First-principles data

Al2Ge4O10(O2) (#2), temperature: 300, grain: 20 by Boltzmann equation in PET-OMAD, on a structure that the potential relaxed and DFT didn't → orientationally averaged κph at T = 300 K from the BTE with MLIP force constants 10.73 W m-1 K-1, κL along the highest-κL direction (BTE, MLIP, 300 K) 18.98 W m-1 K-1, smallest principal value of the MLIP-based BTE lattice thermal conductivity tensor at 300 K 1.22 W m-1 K-1, highest-to-lowest directional ratio of lattice thermal conductivity κl at 300 K obtained by solving the BTE with a machine learning potential (MLP) 15.58, average lattice thermal conductivity without isotope scattering at 300 K from the Boltzmann transport equation with a machine-learned interatomic potential 10.92 W m-1 K-1, phonon ⟨Γ/ω⟩ at 300 K (MLIP, BTE) 1.66 %
Na2InHf2N4H (#166), temperature: 300 by Boltzmann equation in PET-MAD, on a structure that the potential relaxed and DFT didn't → orientationally averaged κph at T = 300 K from the BTE with MLIP force constants 9.65 W m-1 K-1, κL along the highest-κL direction (BTE, MLIP, 300 K) 13.44 W m-1 K-1, smallest principal value of the MLIP-based BTE lattice thermal conductivity tensor at 300 K 2.08 W m-1 K-1, highest-to-lowest directional ratio of lattice thermal conductivity κl at 300 K obtained by solving the BTE with a machine learning potential (MLP) 6.48, average lattice thermal conductivity without isotope scattering at 300 K from the Boltzmann transport equation with a machine-learned interatomic potential 9.70 W m-1 K-1, phonon ⟨Γ/ω⟩ at 300 K (MLIP, BTE) 2.15 %
BeZr6I12 (#148), temperature: 300 by Boltzmann equation in PET-MAD, on a structure that the potential relaxed and DFT didn't → orientationally averaged κph at T = 300 K from the BTE with MLIP force constants 0.73 W m-1 K-1, κL along the highest-κL direction (BTE, MLIP, 300 K) 0.79 W m-1 K-1, smallest principal value of the MLIP-based BTE lattice thermal conductivity tensor at 300 K 0.63 W m-1 K-1, highest-to-lowest directional ratio of lattice thermal conductivity κl at 300 K obtained by solving the BTE with a machine learning potential (MLP) 1.25, average lattice thermal conductivity without isotope scattering at 300 K from the Boltzmann transport equation with a machine-learned interatomic potential 0.78 W m-1 K-1, phonon ⟨Γ/ω⟩ at 300 K (MLIP, BTE) 1.60 %
Y2O2Se (#164), temperature: 300 by Boltzmann equation in PET-MAD, on a structure that the potential relaxed and DFT didn't → orientationally averaged κph at T = 300 K from the BTE with MLIP force constants 12.82 W m-1 K-1, κL along the highest-κL direction (BTE, MLIP, 300 K) 13.53 W m-1 K-1, smallest principal value of the MLIP-based BTE lattice thermal conductivity tensor at 300 K 11.39 W m-1 K-1, highest-to-lowest directional ratio of lattice thermal conductivity κl at 300 K obtained by solving the BTE with a machine learning potential (MLP) 1.19, average lattice thermal conductivity without isotope scattering at 300 K from the Boltzmann transport equation with a machine-learned interatomic potential 13.37 W m-1 K-1, phonon ⟨Γ/ω⟩ at 300 K (MLIP, BTE) 1.22 %
Mn2In2O7 (Fd-3m), temperature: 300 by Boltzmann equation in PET-OMat, on a structure that the potential relaxed and DFT didn't → orientationally averaged κph at T = 300 K from the BTE with MLIP force constants 3.45 W m-1 K-1, κL along the highest-κL direction (BTE, MLIP, 300 K) 3.45 W m-1 K-1, smallest principal value of the MLIP-based BTE lattice thermal conductivity tensor at 300 K 3.45 W m-1 K-1, highest-to-lowest directional ratio of lattice thermal conductivity κl at 300 K obtained by solving the BTE with a machine learning potential (MLP) 1.00, average lattice thermal conductivity without isotope scattering at 300 K from the Boltzmann transport equation with a machine-learned interatomic potential 3.45 W m-1 K-1, phonon ⟨Γ/ω⟩ at 300 K (MLIP, BTE) 4.13 %